Computed values

According to r²SCAN, the (110) surface of Hf2Ni (space group I4/mcm) (no spin) has a surface energy γ of 2.2 J m⁻².
According to r²SCAN, the BiZr2O2(001) surface (space group I4/mmm, tetragonal) has a surface energy γ of 0.9 J m⁻².